Crystal & Space group & Case & Functional & Result & measured \\
\hline
Tl$_{3}$SbSe$_{3}$ & R3m & - & PBEsol, harmonic & PBEsol first phonon gap edge ratio (upper/lower, 1 if gapless) 1.12; PBEsol zero-point energy 14.8 meV/atom; vibrational contribution to the entropy at T = 298 K from DFT-PBEsol 385.0 J/(mol K) & - \\
YCuSe$_{2}$ & P3m1 & element: Cu & PBEsol, harmonic & PBEsol first phonon gap edge ratio (upper/lower, 1 if gapless) 1; PBEsol zero-point energy 26.3 meV/atom; vibrational contribution to the entropy at T = 298 K from DFT-PBEsol 148.8 J/(mol K); PBEsol harmonic phonon heat capacity C$_{V}$ at 298 K 95.6 J/(mol K); average Cu vibrational frequency (PBEsol) 124 cm-1; 1D u$_{rms}$ (Cu, 298 K, PBEsol) 0.112 Å & - \\
HfTcRuSb & P4/nmm & element: Sb & PBEsol, harmonic & PBEsol first phonon gap edge ratio (upper/lower, 1 if gapless) 1; PBEsol zero-point energy 30.7 meV/atom; vibrational contribution to the entropy at T = 298 K from DFT-PBEsol 129.6 J/(mol K); average Sb vibrational frequency (PBEsol) 160 cm-1; Sb-sublattice mean force constant with the PBEsol functional 196 N/m; 1D u$_{rms}$ (Sb, 0 K, PBEsol) 0.0308 Å & - \\
KLa$_{2}$CuTeS$_{3}$ & Cmcm & element: Cu & PBEsol, harmonic & PBEsol first phonon gap edge ratio (upper/lower, 1 if gapless) 1.08; PBEsol zero-point energy 26.6 meV/atom; vibrational contribution to the entropy at T = 298 K from DFT-PBEsol 312.8 J/(mol K); average Cu vibrational frequency (PBEsol) 102 cm-1; Cu-sublattice mean force constant with the PBEsol functional 49 N/m; 1D u$_{rms}$ (Cu, 0 K, PBEsol) 0.0568 Å & - \\
TaRuSb & F-43m & element: Sb & PBEsol, harmonic & PBEsol first phonon gap edge ratio (upper/lower, 1 if gapless) 1.04; PBEsol zero-point energy 31.7 meV/atom; vibrational contribution to the entropy at T = 298 K from DFT-PBEsol 96.9 J/(mol K); average Sb vibrational frequency (PBEsol) 165 cm-1; Sb-sublattice mean force constant with the PBEsol functional 214 N/m; 1D u$_{rms}$ (Sb, 0 K, PBEsol) 0.0311 Å & - \\
ErPO4 & I41/amd & - & PBEsol, harmonic & PBEsol first phonon gap edge ratio (upper/lower, 1 if gapless) 1.18; PBEsol zero-point energy 87.3 meV/atom; vibrational contribution to the entropy at T = 298 K from DFT-PBEsol 100.8 J/(mol K) & - \\
Rb$_{2}$Cu$_{2}$ZrS$_{4}$ & P4$_{2}$/mcm & element: Cu & PBEsol, harmonic & PBEsol first phonon gap edge ratio (upper/lower, 1 if gapless) 1.52; PBEsol zero-point energy 31.1 meV/atom; vibrational contribution to the entropy at T = 298 K from DFT-PBEsol 329.4 J/(mol K); average Cu vibrational frequency (PBEsol) 119 cm-1; Cu-sublattice mean force constant with the PBEsol functional 65 N/m; 1D u$_{rms}$ (Cu, 0 K, PBEsol) 0.0528 Å & - \\
sellaite (magnesium difluoride) (MgF2) & - & - & PBEsol, harmonic & PBEsol first phonon gap edge ratio (upper/lower, 1 if gapless) 1; PBEsol zero-point energy 58.4 meV/atom; vibrational contribution to the entropy at T = 298 K from DFT-PBEsol 58.5 J/(mol K); PBEsol harmonic phonon heat capacity C$_{V}$ at 298 K 60.9 J/(mol K) & standard entropy 13.68 cal/(mol K) (single crystal, 298.15 K, adiabatic calorimetry), heat capacity 61.6 J/(mol K) (298 K) \\
KNi$_{2}$S$_{3}$ & R$\bar{3}$m & element: Ni & PBEsol, harmonic & PBEsol first phonon gap edge ratio (upper/lower, 1 if gapless) 1.14; PBEsol zero-point energy 42.0 meV/atom; vibrational contribution to the entropy at T = 298 K from DFT-PBEsol 173.4 J/(mol K); PBEsol harmonic phonon heat capacity C$_{V}$ at 298 K 133.2 J/(mol K); average Ni vibrational frequency (PBEsol) 224 cm-1; 1D u$_{rms}$ (Ni, 298 K, PBEsol) 0.105 Å & - \\
KTlBr$_{2}$ & P4/mmm & element: Tl & PBEsol, harmonic & PBEsol first phonon gap edge ratio (upper/lower, 1 if gapless) 1; PBEsol zero-point energy 12.8 meV/atom; vibrational contribution to the entropy at T = 298 K from DFT-PBEsol 221.2 J/(mol K); PBEsol harmonic phonon heat capacity C$_{V}$ at 298 K 98.8 J/(mol K); average Tl vibrational frequency (PBEsol) 37 cm-1; 1D u$_{rms}$ (Tl, 298 K, PBEsol) 0.208 Å & - \\
GaAlB & P$\bar{3}$m1 & - & PBEsol, harmonic & PBEsol first phonon gap edge ratio (upper/lower, 1 if gapless) 1; PBEsol zero-point energy 57.0 meV/atom; vibrational contribution to the entropy at T = 298 K from DFT-PBEsol 78.6 J/(mol K); PBEsol harmonic phonon heat capacity C$_{V}$ at 298 K 60.6 J/(mol K) & - \\
spinel zinc cobaltite (ZnCo2O4) & - & - & PBEsol, harmonic & PBEsol first phonon gap edge ratio (upper/lower, 1 if gapless) 1; PBEsol zero-point energy 78.9 meV/atom; vibrational contribution to the entropy at T = 298 K from DFT-PBEsol 100.8 J/(mol K); PBEsol harmonic phonon heat capacity C$_{V}$ at 298 K 122.5 J/(mol K) & - \\
PaAs2 & P4/nmm & - & PBEsol, harmonic & PBEsol first phonon gap edge ratio (upper/lower, 1 if gapless) 1; PBEsol zero-point energy 26.1 meV/atom; vibrational contribution to the entropy at T = 298 K from DFT-PBEsol 110.4 J/(mol K); PBEsol harmonic phonon heat capacity C$_{V}$ at 298 K 71.7 J/(mol K) & - \\
eta-MgZn$_{2}$ & P6$_{3}$/mmc & - & PBEsol, harmonic & PBEsol first phonon gap edge ratio (upper/lower, 1 if gapless) 1; PBEsol zero-point energy 28.7 meV/atom; vibrational contribution to the entropy at T = 298 K from DFT-PBEsol 104.4 J/(mol K) & - \\
BaLuPt2 & Pmmn & - & PBEsol, harmonic & PBEsol first phonon gap edge ratio (upper/lower, 1 if gapless) 1; PBEsol zero-point energy 16.0 meV/atom; vibrational contribution to the entropy at T = 298 K from DFT-PBEsol 195.6 J/(mol K) & - \\
scheelite-type sodium technetate(VII) (NaTcO4) & - & element: Na & PBEsol, harmonic & PBEsol first phonon gap edge ratio (upper/lower, 1 if gapless) 1.41; PBEsol zero-point energy 66.0 meV/atom; vibrational contribution to the entropy at T = 298 K from DFT-PBEsol 152.4 J/(mol K); PBEsol harmonic phonon heat capacity C$_{V}$ at 298 K 114.0 J/(mol K); average Na vibrational frequency (PBEsol) 127 cm-1; 1D u$_{rms}$ (Na, 298 K, PBEsol) 0.165 Å & - \\
ZrRuTe & F$\bar{4}$3m & element: Te & PBEsol, harmonic & PBEsol first phonon gap edge ratio (upper/lower, 1 if gapless) 1; PBEsol zero-point energy 31.7 meV/atom; vibrational contribution to the entropy at T = 298 K from DFT-PBEsol 95.7 J/(mol K); PBEsol harmonic phonon heat capacity C$_{V}$ at 298 K 70.5 J/(mol K); average Te vibrational frequency (PBEsol) 150 cm-1; 1D u$_{rms}$ (Te, 298 K, PBEsol) 0.063 Å & - \\
RbNa$_{2}$ScF$_{6}$ & R3c & - & PBEsol, harmonic & PBEsol first phonon gap edge ratio (upper/lower, 1 if gapless) 1.08; PBEsol zero-point energy 40.3 meV/atom; vibrational contribution to the entropy at T = 298 K from DFT-PBEsol 307 J/(mol K); PBEsol harmonic phonon heat capacity C$_{V}$ at 298 K 222 J/(mol K) & - \\
ThPt$_{2}$B$_{2}$C & I4/mmm & - & PBEsol, harmonic & PBEsol first phonon gap edge ratio (upper/lower, 1 if gapless) 1.48; PBEsol zero-point energy 60.9 meV/atom; vibrational contribution to the entropy at T = 298 K from DFT-PBEsol 156.0 J/(mol K) & - \\
Sc5Sn3 & P63/mcm & - & PBEsol, harmonic & PBEsol first phonon gap edge ratio (upper/lower, 1 if gapless) 1.04; PBEsol zero-point energy 29.7 meV/atom; vibrational contribution to the entropy at T = 298 K from DFT-PBEsol 272.8 J/(mol K) & - \\
TiGe & Cmcm & element: Ge & PBEsol, harmonic & PBEsol first phonon gap edge ratio (upper/lower, 1 if gapless) 1; PBEsol zero-point energy 39.3 meV/atom; vibrational contribution to the entropy at T = 298 K from DFT-PBEsol 54.6 J/(mol K); average Ge vibrational frequency (PBEsol) 192 cm-1; Ge-sublattice mean force constant with the PBEsol functional 179 N/m; 1D u$_{rms}$ (Ge, 0 K, PBEsol) 0.0378 Å & - \\
Ba$_{2}$PbTeO$_{6}$ & R$\bar{3}$ & element: Te & PBEsol, harmonic & PBEsol first phonon gap edge ratio (upper/lower, 1 if gapless) 1.17; PBEsol zero-point energy 48.0 meV/atom; vibrational contribution to the entropy at T = 298 K from DFT-PBEsol 300 J/(mol K); PBEsol harmonic phonon heat capacity C$_{V}$ at 298 K 211 J/(mol K); average Te vibrational frequency (PBEsol) 241 cm-1 & - \\
LiNiAl$_{2}$ & Fm$\bar{3}$m & element: Li & PBEsol, harmonic & PBEsol first phonon gap edge ratio (upper/lower, 1 if gapless) 1.5; PBEsol zero-point energy 53.6 meV/atom; vibrational contribution to the entropy at T = 298 K from DFT-PBEsol 85.6 J/(mol K); average Li vibrational frequency (PBEsol) 447 cm-1; Li-sublattice mean force constant with the PBEsol functional 86 N/m; 1D u$_{rms}$ (Li, 0 K, PBEsol) 0.0778 Å & - \\
WCdRa2O6 & Fm-3m, No. 225 & - & PBEsol, harmonic & PBEsol first phonon gap edge ratio (upper/lower, 1 if gapless) 1.12; PBEsol zero-point energy 50.5 meV/atom; vibrational contribution to the entropy at T = 298 K from DFT-PBEsol 284 J/(mol K); ω$_{tilt}$ of the octahedra (PBEsol, negative if imaginary) 64 cm-1 & - \\